Simulation summary

formula	symmetry	functional	TD [K]	measured
cubic yttrium(III) oxide	#206	r2SCANh	496	Debye temperature = 465 K (cubic, single crystal)